{"compound": "La6In2C", "space_group": "Fm-3m", "method": "r²SCAN", "unit-cell volume (36 atoms) [Å³]": 1107}
{"compound": "Ta2Te", "space_group": "#129", "method": "r2SCAN+D4", "unit-cell volume [Å³]": 130.7, "number of atoms in the cell": 6}